{"formula": "a-HfSiO4", "case": "interstitial Al atom", "xc": "DFT-HSE06", "remark": "this method missed its lab check; a learned potential made the glass; only 3 of 6 sites gave a value", "standard deviation over sites of the vertical level above valence band (charge +2 to +1) [eV]": 0.26}
{"formula": "a-Al2O3", "case": "Ta-on-Al substitution", "xc": "DFT-HSE06", "remark": "this method missed its lab check; a learned potential made the glass", "standard deviation over sites of the vertical level above valence band (charge +2 to +1) [eV]": 0.17, "standard deviation over sites of the vertical level above valence band (charge +1 to +2) [eV]": 0.26, "standard deviation over sites of the vertical level above valence band (charge 0 to +1) [eV]": 0.43, "standard deviation over sites of the vertical level above valence band (charge -1 to 0) [eV]": 0.34}
{"formula": "amorphous La2Si2O7", "case": "electrons trapped by the film itself", "xc": "DFT-HSE06", "remark": "this method missed its lab check; a learned potential made the glass; often inside a band", "standard deviation over sites of the vertical level above valence band (charge -1 to -2) [eV]": 0.12}
{"formula": "a-Si2N2O", "case": "Fe-on-Si substitution", "xc": "DFT-HSE06", "remark": "this method missed its lab check in oxides; a learned potential made the glass; only 3 of 6 sites gave a value", "standard deviation over sites of the vertical level above valence band (charge -1 to 0) [eV]": 0.05}